crystal; symmetry; method; formation enthalpy [eV atom⁻¹]
KBaOsO4; I4mm; r²SCAN; -1.93